Calculated properties

| compound | space group | theory | result |
|---|---|---|---|
| monoclinic CaLa$_2$HfP$_4$ | P2/m, monoclinic | r²SCAN | elastic shear modulus 52.3 GPa; modulus of elasticity 130 GPa; Poisson's ratio 0.24; mass density 5.34 g/cc; bulk modulus 82.6 GPa; universal anisotropy index (5G_V/G$_R$ + K$_V$/K$_R$ − 6) 0.52 |
| monoclinic Ag$_2$ZnIn$_2$S$_5$ | Cm, monoclinic | r²SCAN | elastic shear modulus 18 GPa; modulus of elasticity 50 GPa |
| beta-indium(II) selenide | P6$_3$/mmc, hexagonal | r²SCAN+rVV10 | elastic shear modulus 15 GPa; modulus of elasticity 38 GPa |
| trigonal ScZr$_2$Co$_3$ | P-3m1, trigonal | r²SCAN | elastic shear modulus 72.2 GPa; modulus of elasticity 182 GPa; Poisson's ratio 0.26; mass density 6.91 g/cc; bulk modulus 127 GPa; universal anisotropy index (5G_V/G$_R$ + K$_V$/K$_R$ − 6) 0.01 |
| K2NiF4-type distrontium titanate | - | r²SCAN | elastic shear modulus 82 GPa; modulus of elasticity 207 GPa |
| monoclinic divanadium pentoxide | C2/m, monoclinic | r²SCAN+rVV10 | elastic shear modulus 40 GPa; modulus of elasticity 102 GPa |
| tetragonal BaLa$_2$Ta$_2$N$_6$ | I4/mmm, tetragonal | r²SCAN | elastic shear modulus 73 GPa; modulus of elasticity 185 GPa |
| CoFeV4O12 | P1 | r²SCAN+U | elastic shear modulus 28.2 GPa; modulus of elasticity 73.6 GPa; Poisson's ratio 0.31; mass density 3.49 g/cc; bulk modulus 62.3 GPa; universal anisotropy index (5G_V/G$_R$ + K$_V$/K$_R$ − 6) 0.21 |
| LaPd4Au | F-43m | r²SCAN | elastic shear modulus 42 GPa; modulus of elasticity 115 GPa |
| MgZr7 | Fm-3m | r²SCAN | elastic shear modulus 31.4 GPa; modulus of elasticity 83.7 GPa; Poisson's ratio 0.33; mass density 5.97 g/cc; bulk modulus 83.6 GPa; universal anisotropy index (5G_V/G$_R$ + K$_V$/K$_R$ − 6) 0.42 |
| spinel CuTi$_2$S$_4$ | - | GGA-PBEsol | elastic shear modulus 37 GPa; modulus of elasticity 100 GPa |
| tetragonal TiCuGe | I4/mmm, tetragonal | r²SCAN | elastic shear modulus 82 GPa; modulus of elasticity 208 GPa |